First-principles data

- CaLa3P4 [Pm-3m]: r²SCAN+rVV10 energy above hull 109 meV/atom, cohesive energy 5.21 eV/atom, states at Fermi level 0.68 per eV per atom, unenhanced Sommerfeld coefficient 12.88 mJ/(mol K²), density 4.46 g/cm³
- WC-type MoC: r²SCAN, harmonic ratio of the lowest phonon gap's upper edge to its lower (1 if there is no gap) by r2SCAN 1.31, zero-point energy by r2SCAN 81.2 meV per atom, vibrational entropy at 298 K by r2SCAN 26.6 J/(mol K) [experimental value: MoC (phase not stated): standard entropy = 36.7 J/(mol K) (298.15 K)]